Computed values

According to DFT (r2SCAN), tetragonal Mg₄Rh₅In (#123) has a volume of the conventional unit cell of 151.1 Å³, a number of atoms in the cell of 10 and a volume per atom of 15.11 Å³. At the DFT (r2SCAN) level, orthorhombic divanadium phosphide (#62) shows a volume of the conventional unit cell of 150.7 Å³ and a number of formula units Z of 4. According to PBE+D3(BJ), trigonal vanadium disulfide (#164) has a volume of the conventional unit cell of 48.07 Å³ and a number of formula units Z of 1. At the hybrid DFT (HSE06) level, tetragonal Pb₄CdS₅ (#79) shows a volume of the conventional unit cell (20 atoms) of 511.4 Å³. At the DFT-PBEsol level, trigonal GaAl₂As₃ (#156) shows a volume of the conventional unit cell of 137.1 Å³ and a number of formula units Z of 1. According to DFT (r2SCAN), rhombohedral TiSi₃C₄ (#160) has a volume of the conventional unit cell (hexagonal axes) of 264.2 Å³ and a number of formula units Z of 3. According to r²SCAN+U, monoclinic Ni₃GeO₅ (#14) has a volume of the conventional unit cell (Z = 8) of 707.8 Å³. According to DFT (r2SCAN), orthorhombic ZrSn₃O₈ (#71) has a volume of the conventional unit cell (24 atoms) of 296.8 Å³. According to hybrid DFT (HSE06), tetragonal Ga₄SiGeSe₂ (#82) has a volume of the conventional unit cell of 378.9 Å³ and a number of atoms in the cell of 16. According to r²SCAN+rVV10, monoclinic CsNb₂PS₁₀ (#7) has a volume of the conventional unit cell (56 atoms) of 1362 Å³. According to DFT (r2SCAN), hexagonal La₃BeTiS₇ (#173) has a volume of the conventional unit cell (24 atoms) of 539.0 Å³ and a volume per atom of 22.46 Å³. According to optB86b-vdW, tetradymite-type Sb₂Te₂Se (#166) has a volume of the conventional unit cell (hexagonal axes, Z = 3) of 461.7 Å³.